DFT results

Cu5 Te1 Ti6 (Cmm2, no. 35) by a learned potential, on a structure that the potential relaxed and DFT didn't -> volume of the MLFF-optimized structure without DFT optimization 15.33 Å³/atom, E_f (MLIP energy and geometry, not DFT-relaxed) -0.080 eV per atom, MLIP energy above competing phases (MLIP-relaxed structure, no DFT relaxation) 150 meV per atom